crystal  space group  method  result
CrRh2Te4  C2/m  r2SCAN meta-GGA  constant-volume heat capacity (Cv, 50 K) 63.7 J/(mol K); constant-volume heat capacity (Cv, 100 K) 126.7 J/(mol K); constant-volume heat capacity (Cv, 200 K) 160.3 J/(mol K); constant-volume heat capacity (Cv, 298 K) 168.0 J/(mol K); constant-volume heat capacity (Cv, 600 K) 172.9 J/(mol K); constant-volume heat capacity (Cv, 1000 K) 174.3 J/(mol K)
SnCuNb2  #123  PBEsol+DMFT  γ 4.552 mJ/(mol K²)